Calculated properties

- Ba6Au2TlI3 (C2/m): r²SCAN+rVV10 electrons per atom (filled shells, Tl 6p) 3.3, band centre from the Fermi level (filled shells, Tl 6p) -0.62 eV, electrons per atom (filled shells, I 5p) 5.7, band centre from the Fermi level (filled shells, I 5p) -4.95 eV
- Sr2Pt3Zn4Sn (P-4m2): r2SCAN electrons per atom (filled shells, Pt 5d) 9.4, band centre from the Fermi level (filled shells, Pt 5d) -3.00 eV, electrons per atom (filled shells, Zn 3d) 10, band centre from the Fermi level (filled shells, Zn 3d) -7.32 eV, electrons per atom (filled shells, Sn 5s) 1.7, band centre from the Fermi level (filled shells, Sn 5s) -7.53 eV
- Y6RhTe5 (C2/m): r²SCAN+rVV10 electrons per atom (filled shells, Y 4d) 2.1, band centre from the Fermi level (filled shells, Y 4d) -2.79 eV, electrons per atom (filled shells, Rh 4d) 8.2, band centre from the Fermi level (filled shells, Rh 4d) -2.80 eV, electrons per atom (filled shells, Te 5s) 1.7, band centre from the Fermi level (filled shells, Te 5s) -12.35 eV
- C14H12CoN4O2 (C2/c): r²SCAN+rVV10 electrons per atom (filled shells, N 2p) 3.8, band centre from the valence band top (filled shells, N 2p) -4.58 eV, electrons per atom (filled shells, H 1s) 0.7, band centre from the valence band top (filled shells, H 1s) -6.36 eV
- Pd6GeSi2 (P-62m): r2SCAN electrons per atom (filled shells, Si 3p) 2.7, band centre from the Fermi level (filled shells, Si 3p) -4.28 eV
- Sc2MoO6 (P42/mnm): r2SCAN electrons per atom (filled shells, Sc 3d) 1.1, band centre from the valence band top (filled shells, Sc 3d) -3.06 eV, electrons per atom (filled shells, Mo 4d) 3.3, band centre from the valence band top (filled shells, Mo 4d) -4.67 eV, electrons per atom (filled shells, O 2p) 4.9, band centre from the valence band top (filled shells, O 2p) -2.56 eV
- CaNiMoO(PO4)2 (Pnma): r²SCAN+U electrons per atom (filled shells, Ni 3d) 8.2, band centre from the valence band top (filled shells, Ni 3d) -3.37 eV, electrons per atom (filled shells, Mo 4d) 3.7, band centre from the valence band top (filled shells, Mo 4d) -4.04 eV, electrons per atom (filled shells, P 3p) 1.0, band centre from the valence band top (filled shells, P 3p) -6.92 eV
- sodium hexafluoroplatinate (P42/mnm): r2SCAN electrons per atom (filled shells, Pt 5d) 7.4, band centre from the valence band top (filled shells, Pt 5d) -3.08 eV, electrons per atom (filled shells, F 2p) 5.6, band centre from the valence band top (filled shells, F 2p) -3.33 eV
- CaY2Zn2 (P4/mbm): r2SCAN electrons per atom (filled shells, Y 4d) 2.5, band centre from the Fermi level (filled shells, Y 4d) -1.24 eV, electrons per atom (filled shells, Zn 3d) 9.9, band centre from the Fermi level (filled shells, Zn 3d) -7.08 eV
- BaAu2InGe (P4/nmm): r2SCAN electrons per atom (filled shells, In 5p) 2.3, band centre from the Fermi level (filled shells, In 5p) -2.84 eV, electrons per atom (filled shells, Ge 4s) 1.7, band centre from the Fermi level (filled shells, Ge 4s) -8.40 eV, electrons per atom (filled shells, Ge 4p) 3.3, band centre from the Fermi level (filled shells, Ge 4p) -2.91 eV
- HfTa4Nb2 (Ama2): r2SCAN electrons per atom (filled shells, Hf 5d) 3.1, band centre from the Fermi level (filled shells, Hf 5d) -1.80 eV, electrons per atom (filled shells, Ta 5d) 4.0, band centre from the Fermi level (filled shells, Ta 5d) -1.78 eV, electrons per atom (filled shells, Nb 4d) 4.3, band centre from the Fermi level (filled shells, Nb 4d) -1.89 eV
- C6H7ClN4O2 (C2/c): r²SCAN+rVV10 electrons per atom (filled shells, C 2p) 2.6, band centre from the valence band top (filled shells, C 2p) -5.72 eV, electrons per atom (filled shells, H 1s) 0.7, band centre from the valence band top (filled shells, H 1s) -5.41 eV, electrons per atom (filled shells, O 2p) 4.4, band centre from the valence band top (filled shells, O 2p) -3.63 eV